Simulation summary

Task: estimate the r2SCAN result for LaRhGeSi2 (I4mm).
Answer: C11 197 GPa, C12 71.6 GPa, C13 74.7 GPa, C33 203 GPa, C44 59.5 GPa and C66 57.9 GPa

Q: What does r2SCAN give for a (10-14)-oriented hexagonal SrInSn surface (P63/mmc, no. 194) (terminated by In over Sn, Sn, In and 4 Sr)?
A: The outward displacement of the outermost In atoms relative to the slab centre is -0.48 Å.

Q: What does r2SCAN give for Ti8C3N4 (C2/m)?
A: The CIELAB lightness is 75, the a* is 5, the b* (CIELAB color) is 10 and the metric chroma C*_ab is 11.

Task: estimate the r2SCAN result for omega-Nb (P6/mmm).
Answer: σ_abs/V for a small spherical nanoparticle in water at λ = 400–700 nm 11 μm²/μm³ and σ_abs/V for a small spherical nanoparticle in water at λ = 700–1350 nm 2.9 μm²/μm³

Q: What does HSE06 give for the Co_Cr defect in trigonal NaCrSe2 (P-3m1, no. 164) (substitution level 1/9)?
A: The substitution energy is 1.65 eV.

Q: What does r2SCAN give for tetragonal FeCo2AlC (P4/mmm, no. 123)?
A: The reflectance at 450 nm is 42 %, the reflectance at 550 nm is 47 %, the reflectance at 633 nm is 51 % and the reflectance at 650 nm is 52 %.

Task: estimate the HSE06 result for Zn 2p3/2 core-level photoemission in brannerite-type ZnV2O6.
Answer: binding energy relative to the valence band maximum 1016.18 eV

Task: estimate the r²SCAN+U+rVV10 result for tetragonal K2MnBr4Cl2 (I4/mmm, no. 139).
Answer: NN Mn–Cl separation 2.28 Å, NN Mn–Br separation 2.47 Å and NN K–Br separation 3.51 Å

Q: What does OFR2 give for cubic Ca2PtPd (Fm-3m, no. 225)?
A: The average volume per atom is 20.6 A^3/atom.

Task: estimate the r²SCAN shifted to the HSE06 gap + spin-orbit coupling result for trigonal K6Po2O (P-3m1, no. 164).
Answer: ordinary refractive index at 589 nm 2.31 and refractive index along the c axis at 589 nm 2.34

Task: estimate the r2SCAN result for orthorhombic BaMg2Ga3 (Cmcm, no. 63).
Answer: ρλ product along the least favorable axis 36.4 ×10⁻¹⁶ Ω m²

Q: What does r2SCAN give for KLiSn (I4/mmm)?
A: The Im ε_inter at ħω = 3 eV is 11 and the Im ε_inter at ħω = 5 eV is 3.6.

Task: estimate the r2SCAN result for monoclinic IrCu3Zn (P21/m, no. 11).
Answer: DOS(E_F) 0.40 per eV per atom

Q: What does r2SCAN give for monoclinic Ba3Pd2Au4 (C2/m, no. 12)?
A: The σ_abs/V for a small spherical nanoparticle in water at λ = 400–700 nm is 19 μm²/μm³ and the σ_abs/V for a small spherical nanoparticle in water at λ = 700–1350 nm is 7.6 μm²/μm³.

Task: estimate the r2SCAN result for trigonal La6Ag2Au (P-3m1, no. 164).
Answer: shear elastic modulus 15.8 GPa, E-modulus 42.4 GPa, Poisson ratio 0.34, volumetric mass density 7.55 g/cm³, modulus of hydrostatic compression 44.2 GPa and A^U 0.30

Q: What does r2SCAN give for rhombohedral Sr2Au15Sn2 (R-3m, no. 166)?
A: The average volume per atom is 20.6 A^3/atom.